Simulation summary

Within optB86b-vdW, Li2Pd [R-3m, rhombohedral] is found to have a mass per unit volume of 4.35 g cm⁻³, an E_hull (compound itself excluded from the hull) of 93 meV atom⁻¹ and a density of states at the Fermi energy of 0.32 per eV per atom. B2 VMn (spin polarisation off) was studied in r2SCAN, where its mass per unit volume equals 7.57 g cm⁻³, its atomisation energy per atom equals 4.10 eV atom⁻¹ and its density of states at the Fermi energy equals 0.24 per eV per atom. Within r2SCAN, Th2Ir2Si [C2/c] is found to have a mass per unit volume of 13.86 g cm⁻³, an E_hull (compound itself excluded from the hull) of 133 meV atom⁻¹, an atomisation energy per atom of 7.12 eV atom⁻¹ and a density of states at the Fermi energy of 0.62 per eV per atom. La3Cu9Al2 [Immm, orthorhombic] was studied in r2SCAN, where its mass per unit volume equals 7.04 g cm⁻³, its E_hull (compound itself excluded from the hull) equals 47 meV atom⁻¹, its atomisation energy per atom equals 4.08 eV atom⁻¹ and its density of states at the Fermi energy equals 0.53 per eV per atom.